DFT results

| Crystal | Symmetry | Method | Result |
|---|---|---|---|
| HgCuSeCl | Pbam | r2SCAN+D4 | unit cell volume 374.9 Å³; number of formula units Z 4 |
| niobium vanadium ruthenium silicide NbVRu$_3$Si$_2$ | R3m | PBEsol | unit cell volume (hexagonal axes, Z = 3) 301.7 Å³; volume per atom 14.37 Å³ |
| Be$_3$MgS$_3$Se | Pmm2 | LDA | unit cell volume 130.5 Å³; number of formula units Z 1; volume per atom 16.32 Å³ |
| MgTaRu2 | Fm-3m | PBEsol | unit cell volume 237.7 Å³; number of atoms in the cell 16; volume per atom 14.85 Å³ |
| NaRbH$_2$O$_2$ | Pm | MACE-MPA-0 (machine-learned potential) | unit cell volume 105.0 Å³; number of formula units Z 1 |
| barium zinc fluoride BaZn$_2$F$_6$ | P$\bar{3}$m1 | PET-MAD-S 1.6+D3(BJ) (machine-learned potential) | unit cell volume (Z = 2) 244.1 Å³ |
| bismuth niobium vanadium oxide Bi$_2$NbVO$_8$ | I$\bar{4}$m2 | PBEsol | unit cell volume (24 atoms) 357.8 Å³ |
| titanium chromium nitride TiCrN | Cmmm | PET-OMat-S (machine-learned potential) | unit cell volume (Z = 4) 133.0 Å³ |